1. Pd$_{3}$Gd (#221): PBE (remark: other calculations of this phase find no net moment) net magnetic moment 7.27 μB per formula unit
2. HfV$_{2}$BaO$_{6}$ (#123): r2SCAN-L (remark: another spin order may be lower) net magnetic moment 3.99 μB per formula unit
3. LuBaHO$_{2}$ (#123): r2SCAN net magnetic moment 0.00 μB per formula unit
4. GaCo$_{3}$Mn$_{2}$ (#65): r2SCAN net magnetic moment 8.44 μB per formula unit
5. InCo$_{2}$Nd (#51): r2SCAN (remark: 4f moments left out; the magnetic order is undecided) net magnetic moment 3.67 μB per formula unit
6. ThSbF (#187): r2SCAN+rVV10 net magnetic moment 0.00 μB per formula unit
7. GdSbO$_{4}$ (#88): HSE06 (remark: other calculations of this phase find no net moment) net magnetic moment 7.00 μB per formula unit
8. tetragonal HoNi2Ge2 (No. 139): HSE06 (remark: not the ground state) net magnetic moment 4.89 μB per formula unit
9. InNi$_{2}$F$_{8}$ (#12): rVV10 (remark: not the ground state) net magnetic moment 3.00 μB per formula unit
10. GaMnTi (#74): r2SCAN net magnetic moment 1.66 μB per formula unit
11. AlOsO$_{4}$ (#14): LDA (remark: other calculations of this phase find no net moment) net magnetic moment 0.51 μB per formula unit
12. Nb$_{4}$Cu$_{3}$NaO$_{12}$ (#204): r2SCAN net magnetic moment 0.00 μB per formula unit